1. NbTi2O4 (I4/mmm, No. 139): DFT-PBEsol volume 10 Å³ per atom